{"compound": "tetragonal Ni6AlSi (nickel aluminum silicide)", "space_group": "P4/mmm", "method": "r2SCAN", "field gradient Vzz (Al) [×10²¹ V/m²]": 0.14, "field gradient's asymmetry (Al)": 0.00, "quadrupole coupling size (Al) [MHz]": 0.510, "highest NQR line (Al) [MHz]": 0.153, "field gradient Vzz (Si) [×10²¹ V/m²]": -0.12, "field gradient's asymmetry (Si)": 0.00}
{"compound": "ScAu4Si2", "space_group": "Cmmm", "method": "r2SCAN", "nearest neighbours (Si–Si) [Å]": 2.25, "nearest neighbours (Au–Si) [Å]": 2.44, "nearest neighbours (Sc–Au) [Å]": 3.16}
{"compound": "Sc6MnGa2", "space_group": "P-62m", "method": "r2SCAN", "states at the Fermi level [per eV per atom]": 0.64}
{"compound": "monoclinic Co2CrO5 (cobalt chromium oxide)", "space_group": "C2/c", "method": "r²SCAN+U", "mean Bader basin volume (Co) [Å³]": 7.1, "mean Bader basin volume (Cr) [Å³]": 6.9, "mean Bader basin volume (O) [Å³]": 10.3}